Simulation summary

| Formula | Symmetry | Theory | Result |
|---|---|---|---|
| GaAl4P4As | R3m | r2SCAN | cell volume (hexagonal axes) 628.4 Å³; number of formula units Z 3; volume per atom 20.95 Å³ |
| Ge5Si3 | R3m | GFN1-xTB (tight binding) | cell volume (hexagonal axes) 563.2 Å³; number of formula units Z 3 |
| Ta2W3Co4 | P-3m1 | PBEsol | cell volume 125.3 Å³; number of atoms in the cell 9 |
| Ag3CuIn2 | Pm | PBEsol | cell volume 104.5 Å³; number of atoms in the cell 6 |
| Fe5Co2 | R-3m | r2SCAN+rVV10 | cell volume (hexagonal axes, Z = 3) 238.3 Å³; volume per atom 11.35 Å³ |
| HfTa2Mo3C6 | Pm | PET-OMat-S (machine-learned potential) | cell volume (12 atoms) 132.4 Å³ |
| Sr2GaSbO6 | I4/m | PBE | cell volume (20 atoms) 253.2 Å³ |
| In4Sn2Bi | I4/mmm | PBEsol | cell volume 375.8 Å³; number of formula units Z 2 |